Calculated properties

DFT-r2SCAN predicts that α-sodium aluminum hexahydride has an average frequency weighted by the Na partial VDOS of 155 cm⁻¹, an average frequency weighted by the Al partial VDOS of 282 cm⁻¹ and an average frequency weighted by the H partial VDOS of 964 cm⁻¹. DFT-r2SCAN predicts that BaSbF7 (space group P-1, triclinic) has an average frequency weighted by the Ba partial VDOS of 93 cm⁻¹, an average frequency weighted by the Sb partial VDOS of 246 cm⁻¹ and an average frequency weighted by the F partial VDOS of 305 cm⁻¹. DFT-r2SCAN predicts that Ge2SiO6 (space group C2/c, monoclinic) has an average frequency weighted by the Ge partial VDOS of 306 cm⁻¹, an average frequency weighted by the Si partial VDOS of 585 cm⁻¹ and an average frequency weighted by the O partial VDOS of 508 cm⁻¹. DFT-r2SCAN predicts that YAgOTe (space group P4/nmm, tetragonal) has an average frequency weighted by the Ag partial VDOS of 85 cm⁻¹, an average frequency weighted by the Y partial VDOS of 163 cm⁻¹, an average frequency weighted by the O partial VDOS of 394 cm⁻¹ and an average frequency weighted by the Te partial VDOS of 98 cm⁻¹. DFT-r2SCAN gives FeSbS (space group P21/c) an average frequency weighted by the Fe partial VDOS of 271 cm⁻¹, an average frequency weighted by the Sb partial VDOS of 150 cm⁻¹ and an average frequency weighted by the S partial VDOS of 324 cm⁻¹. r2SCAN+U predicts that BiCrSbO6 (space group P4_2nm, tetragonal) has a phonon band centre of 350 cm⁻¹, a θD (from mean phonon frequency) of 671 K, a largest gap in the phonon spectrum of 16 cm⁻¹, a phonon zero-point energy EZP of 65.1 meV/atom and a heat capacity per unit mass at constant volume and 298 K of 0.362 J/(g K). r2SCAN+rVV10 predicts that TlRe3Se4Cl2 (space group P-1, triclinic) has an average frequency weighted by the Tl partial VDOS of 37 cm⁻¹, an average frequency weighted by the Re partial VDOS of 200 cm⁻¹, an average frequency weighted by the Se partial VDOS of 181 cm⁻¹ and an average frequency weighted by the Cl partial VDOS of 180 cm⁻¹. DFT-r2SCAN predicts that UFe4Al8 (space group I4/mmm, tetragonal) has an average frequency weighted by the U partial VDOS of 98 cm⁻¹, an average frequency weighted by the Fe partial VDOS of 214 cm⁻¹ and an average frequency weighted by the Al partial VDOS of 276 cm⁻¹. r2SCAN+rVV10 gives NiPdS4 (space group C2/c, monoclinic) a phonon band centre of 249 cm⁻¹, a θD (from mean phonon frequency) of 477 K, a largest gap in the phonon spectrum of 42 cm⁻¹, a phonon zero-point energy EZP of 46.3 meV/atom and a heat capacity per unit mass at constant volume and 298 K of 0.443 J/(g K). r2SCAN+rVV10 gives K2Na(CO3)(HCO3)·2H2O (space group Pnma, orthorhombic) an average frequency weighted by the K partial VDOS of 129 cm⁻¹, an average frequency weighted by the Na partial VDOS of 193 cm⁻¹, an average frequency weighted by the H partial VDOS of 1670 cm⁻¹, an average frequency weighted by the C partial VDOS of 995 cm⁻¹ and an average frequency weighted by the O partial VDOS of 452 cm⁻¹. r2SCAN+U+rVV10 gives CoSb2S2O4F12 (space group P-1, triclinic) an average frequency weighted by the Co partial VDOS of 206 cm⁻¹, an average frequency weighted by the Sb partial VDOS of 243 cm⁻¹, an average frequency weighted by the S partial VDOS of 408 cm⁻¹, an average frequency weighted by the O partial VDOS of 439 cm⁻¹ and an average frequency weighted by the F partial VDOS of 317 cm⁻¹. DFT-r2SCAN predicts that Bi2GeO5 (space group Cm) has an average frequency weighted by the Bi partial VDOS of 101 cm⁻¹, an average frequency weighted by the Ge partial VDOS of 284 cm⁻¹ and an average frequency weighted by the O partial VDOS of 418 cm⁻¹.